Formula, Symmetry, Method, Result
NdYB2N4 (11-1), C2, r2SCAN, surface energy 1.54 J/m²
CaLa5Zn4, P4/mmm, r2SCAN, theoretical band gap 0.00 eV
Ti3VZn2, Cmmm, r2SCAN, nearest neighbours (Ti–V) 2.68 Å; nearest neighbours (Ti–Zn) 2.70 Å
V(SO4)2Cl, C2/m, r²SCAN+rVV10, mean electron effective mass 2.90 electron masses